Calculated properties

According to HSE06 + SOC, electrons in MoY2SiO8 [I-4] has a S at carrier concentration 1e+18 cm⁻³ and T = 600 K of -743 uV/K, a S at carrier concentration 1e+19 cm⁻³ and T = 600 K of -545 uV/K, a S at carrier concentration 1e+20 cm⁻³ and T = 600 K of -347 uV/K and a S at carrier concentration 1e+21 cm⁻³ and T = 600 K of -153 uV/K.

According to perturbation theory (r2SCAN), YCuS2 [Pnma] has a high-frequency dielectric constant used as input to AMSET of 7.1.

According to GGA-PBEsol, Mo3Ta2 [I4/mmm] has a volume per atom of 16.1 Å^3/atom.

At the r2SCAN+rVV10 level, MoTa4Se9S [R3m] shows a total DOS at the Fermi energy calculated with SOC of 0.45 per eV per atom.

According to r²SCAN, Mn4GeS8 [R-3m] has a single-crystal elastic constant C11 of 115 GPa, a single-crystal elastic constant C12 of 31.3 GPa, a single-crystal elastic constant C13 of 21.4 GPa, a single-crystal elastic constant C33 of 63.0 GPa, a single-crystal elastic constant C44 of 30.9 GPa and a single-crystal elastic constant C14 of -2.6 GPa.

According to r²SCAN, MgSrB12 [P4/mmm] has an average Sr Bader charge of 1.55 e, an average Mg Bader charge of 1.77 e and an average B Bader charge of -0.28 e.

According to r2SCAN+rVV10, C26H18N6O12 [P-1] has a density of states effective mass for electrons of 8.5 m₀, an electron effective density of states (Nc) at room temperature of 6.3e+20 per cm³, an energy difference between the first and second conduction bands of 0.02 eV, a m*_DOS,h of 27 m₀, a valence-band effective DOS at room temperature of 3.5e+21 per cm³ and an energy separation ΔE to the next valence band of 0.00 eV.

At the r²SCAN level, Cu4RhZr [F-43m] (remark: metallic, and in good metals electrons carry most of the heat) shows a K/μ of 2.62, a longitudinal wave velocity of 5.38 km s⁻¹, a transverse sound velocity of 2.71 km s⁻¹, an average sound speed v_avg of 3.03 km s⁻¹, a Debye temperature of 382 K and an amorphous limit of the lattice thermal conductivity of 1.1 W/m-K.

At the r²SCAN level, Sr4OF6 [P42/nmc] shows an EFG Vzz (Sr) of -7.76 ×10²¹ V/m², an EFG asymmetry parameter η at the Sr site of 0.23, an absolute value of the nuclear quadrupole coupling constant of strontium of 57.2 MHz, a highest pure quadrupole resonance frequency of strontium of 9.50 MHz, an EFG Vzz (O) of 1.90 ×10²¹ V/m² and an EFG asymmetry parameter η at the O site of 0.00.

According to r²SCAN, Zr2PdNaF11 [C2/m] has a net spin moment of 0.00 μ_B/atom.

At the r2SCAN, against HSE06's band edges level, interstitial nickel in NbSnO4 [Cm] shows a depth of the donor charge transition level from the CBM of 0.29 eV and an energy separation between the deepest defect level and the nearest band edge of 0.93 eV.

At the r2SCAN+rVV10 level, La6AsP4 [Cmcm] (remark: metallic, and in good metals electrons carry most of the heat) shows a K/μ of 1.98, a longitudinal wave velocity of 4.52 km s⁻¹, a transverse sound velocity of 2.48 km s⁻¹, an average sound speed v_avg of 2.77 km s⁻¹, a Debye temperature of 268 K and an amorphous limit of the lattice thermal conductivity of 0.56 W/m-K.

According to r²SCAN, GaIrRuZr [F-43m] has an interband part of Im ε(ω) at a photon energy of 0.5 eV of 13, an interband part of Im ε(ω) at a photon energy of 0.75 eV of 17, an interband part of Im ε(ω) at a photon energy of 1 eV of 19, an interband part of Im ε(ω) at a photon energy of 1.25 eV of 24, an interband part of Im ε(ω) at a photon energy of 1.5 eV of 25 and an interband part of Im ε(ω) at a photon energy of 2 eV of 28.

At the r²SCAN level, RhCoLa2Ge4 [Amm2] shows an average La Bader charge of 1.54 e, an average Co Bader charge of -0.36 e, an average Rh Bader charge of -0.92 e and an average Ge Bader charge of -0.45 e.

At the r2SCAN+rVV10 level, glassy Y0.39Hf0.31Zr0.3O1.119N0.457 (remark: a learned potential made the glass; this method failed its lab check; its conductivities tend to be low) shows an Allen–Feldman κ at 600 K of 0.999 W/m-K.

According to GGA-PBEsol, ULi2Br6 (110) [C2/m] (11.3 Å film) has a largest local magnetic moment (spin contribution) of 1.911 μB.

According to r2SCAN+rVV10, BiLaTl2Se4 [P2/m] has a minimum Bi–Se interatomic distance of 2.96 Å, a minimum La–Se interatomic distance of 3.00 Å and a minimum Tl–Se interatomic distance of 3.27 Å.

According to GGA-PBEsol, ZrLi3NaSe4 [P-43m] has a stiffness matrix element C44 of 3.84 GPa, a Poisson's ratio from the Hill-averaged bulk and shear moduli of 0.353, a vL (polycrystal) of 3.079 km s⁻¹, an isotropic aggregate VS of 1.466 km s⁻¹ and an elastic Debye temperature θD of 163.3 K.

According to DD-RSH-CAM, silver incorporated on the indium sublattice in IGZO [R3m] has a ZPL (h⁺ capture at q = -1) of 2.58 eV, a Franck–Condon shift for hole capture at charge -1 of 0.89 eV, a mean phonon energy Eph for capture of a hole by the -1 charge state of 43 meV, a Huang–Rhys factor S (lower bound, hole capture, q = -1) of 20.5, a classical hole capture barrier (q = -1) of 0.80 eV and a peak emission energy Eem for hole capture at charge -1 (if radiative) of 1.69 eV.

At the r2SCAN + SOC level, AuAgS [P21/m] (remark: The undoped crystal's own electrons and holes change the coefficient by 10 μV/K or more up to 10¹⁸ per cm³ at 600 K and up to 10¹⁹ at 900 K, and the second set's often at heavier doping and lower temperature too. Those values, of which some even have their sign reversed, hang on the gap, and on giving electrons and holes the same relaxation time. r2SCAN usually makes a gap too narrow. HSE06 gives these bands a gap of 0.75 eV) shows a smallest eigenvalue of the σ/τ tensor at zero doping and 300 K of 0.00025 ×10¹⁸ per Ω m s, a smallest eigenvalue of the σ/τ tensor at zero doping and 600 K of 0.029 ×10¹⁸ per Ω m s and a smallest eigenvalue of the σ/τ tensor at zero doping and 900 K of 0.19 ×10¹⁸ per Ω m s.

According to r2SCAN+rVV10, SnSiO4 [P21] has a formation energy per atom of -2.44 eV/atom.

According to r²SCAN, Ga2CsH3P2O10 [P21/c] has an energy separation ΔE to the next valence band of 0.00 eV.

According to r2SCAN+rVV10, Ta(100) [Im-3m] grown on MgTe2(100) [Pa-3] has a minimum interfacial distance of 2.77 Å and a dipole potential step across the interface of -0.81 eV.

At the r²SCAN level, Ga2AuPd6 [Fmmm] shows a ⟨V_Bader⟩(Pd) of 16.0 Å³, a ⟨V_Bader⟩(Au) of 16.8 Å³ and a ⟨V_Bader⟩(Ga) of 11.3 Å³.